DFT results

HSE06 run on Al₂SbAs (I4̄2d, tetragonal), Ni_Al finished: acceptor level (0/-) above Ev = 0.34 eV, acceptor level (0/-) below Ec = 1.49 eV, double acceptor level (-/2-) above Ev = 1.64 eV, double acceptor level (-/2-) below Ec = 0.19 eV
HSE06 run on NbAg₃Se₂S₂ (Cmm2, orthorhombic), Ag_Nb (remark: further charges may be stable) finished: triple acceptor level (2-/3-) above Ev = 2.14 eV, triple acceptor level (2-/3-) below Ec = 0.15 eV
HSE06 run on 2H-copper indium oxide (P6₃/mmc, hexagonal), Cr_Cu finished: donor level (+/0) above Ev = 1.07 eV, donor level (+/0) below Ec = 0.61 eV
r²SCAN run on beta-gallium oxide (C2/m, monoclinic), Ti_Ga-S_O (remark: S_O–Ti_Ga(+5) may not be converged) finished: transition level (5+/3+) above Ev = 0.08 eV
PBE0 run on HfO₂ (hafnium oxide) (Pca2₁, orthorhombic), Zr_Hf-Ta_Hf finished: donor level (+/0) above Ev = 5.06 eV, acceptor level (0/-) above Ev = 5.55 eV, transition level (-/3-) above Ev = 5.67 eV
HSE06 run on HfEr₂S₅ (Pnma, orthorhombic), Er_Hf (remark: further charges may be stable; 4f levels left out) finished: transition level (+/-) above Ev = 0.05 eV, transition level (+/-) below Ec = 2.03 eV
r2SCAN with HSE06 band edges run on AgSrAsO₄ (Cmcm, orthorhombic), Ag_Sr (remark: further charges may be stable) finished: acceptor level (0/-) above Ev = 1.38 eV, acceptor level (0/-) below Ec = 1.74 eV
DD-RSH-CAM run on ZnInGaO₄ (indium gallium zinc oxide) (R3m, rhombohedral), Ir_Zn (remark: further charges may be stable) finished: triple donor level (3+/2+) above Ev = 1.93 eV, triple donor level (3+/2+) below Ec = 2.54 eV, double donor level (2+/+) above Ev = 2.59 eV, double donor level (2+/+) below Ec = 1.88 eV, donor level (+/0) above Ev = 4.28 eV, donor level (+/0) below Ec = 0.19 eV
HSE06 run on La₂SrS₂F₄ (I4/mmm, tetragonal), V_F finished: donor level (+/0) above Ev = 2.70 eV, donor level (+/0) below Ec = 0.04 eV
r2SCAN with HSE06 band edges run on cubic double perovskite barium magnesium tungstate, V_W finished: transition level (5-/6-) above Ev = 2.91 eV, transition level (5-/6-) below Ec = 1.41 eV
HSE06 run on SiSe₂ (silicon diselenide) (P2₁/c, monoclinic), As_Si, site multiplicity 4, Wyckoff letter e, coordinates 0.34 0.15 0.72 finished: donor level (+/0) above Ev = 1.11 eV, donor level (+/0) below Ec = 1.98 eV, acceptor level (0/-) above Ev = 1.65 eV, acceptor level (0/-) below Ec = 1.44 eV
r2SCAN with HSE06 band edges run on olivine-type Mg₂SiS₄, V_Mg, 4c site (0.23, 0.25, 0.49) (remark: further charges may be stable) finished: transition level (2+/0) above Ev = 0.62 eV, transition level (2+/0) below Ec = 3.41 eV, double acceptor level (-/2-) above Ev = 1.39 eV, double acceptor level (-/2-) below Ec = 2.64 eV
HSE06 run on 4H-SiC (P63mc), interstitial N next to interstitial N (remark: the host may rearrange around N_i–N_i(+2)) finished: transition level (2+/0) above Ev = 1.64 eV, transition level (2+/0) below Ec = 1.50 eV
HSE06 run on Hf₃O₃N₂ (Cmcm, orthorhombic), Oᵢ finished: transition level (0/2-) above Ev = 1.79 eV, transition level (0/2-) below Ec = 2.79 eV
HSE06 run on ZnBa₂Si₂O₇ (C2/c, monoclinic), P_Si finished: transition level (+/-) above Ev = 5.18 eV, transition level (+/-) below Ec = 0.74 eV
r2SCAN with HSE06 band edges run on MgBa₃Sb₂O₉ (P6₃/mmc, hexagonal), Li_Mg (remark: further charges may be stable) finished: acceptor level (0/-) above Ev = 0.78 eV, acceptor level (0/-) below Ec = 4.03 eV
HSE06 run on MoZnTeO₆ (P2₁2₁2, orthorhombic), Nb_Mo finished: transition level (+/-) above Ev = 1.57 eV, transition level (+/-) below Ec = 2.56 eV
r²SCAN run on GaAs (gallium arsenide), As_Ga-As_Ga (remark: the host may rearrange around As_Ga–As_Ga(0); at or just beyond a band edge in HSE06) finished: transition level (0/2-) above Ev = 1.19 eV
HSE06 run on BiIrSe (P213), I on Se's site (remark: further charges may be stable) finished: donor level (+/0) above Ev = 1.18 eV, donor level (+/0) below Ec = 0.00 eV
DD-RSH-CAM run on AgP₁₅ (P1̄, triclinic), O_P, Wyckoff 2i, at 0.37 0.55 0.63 in direct coordinates finished: transition level (+/-) above Ev = 1.33 eV, transition level (+/-) below Ec = 0.34 eV
HSE06 run on ZrTiO₄ (zirconium titanate) (P2/c, monoclinic), Ti_Zr finished: acceptor level (0/-) above Ev = 3.33 eV, acceptor level (0/-) below Ec = 1.42 eV
DD-RSH-CAM run on trigonal tellurium, Sb_Te finished: acceptor level (0/-) above Ev = 0.00 eV, acceptor level (0/-) below Ec = 0.45 eV
HSE06 run on K4B10O15(OH)4 (C2/c), interstitial H finished: transition level (+/-) above Ev = 4.11 eV, transition level (+/-) below Ec = 2.90 eV
r2SCAN with HSE06 band edges run on Ga₂Cu₂TeS₃ (C2, monoclinic), N_Te finished: acceptor level (0/-) above Ev = 0.05 eV, acceptor level (0/-) below Ec = 1.72 eV